According to DFT (PBE), Tb2FeGe3 (terbium iron germanide) in Pnma has a unit cell volume of 470.4 Å³, a number of atoms in the cell of 24 and a volume per atom of 19.60 Å³.